[BEEF-vdW] rutile-type chromium(IV) oxide: spin contribution to the Cr magnetic moment = 1.82 μ_B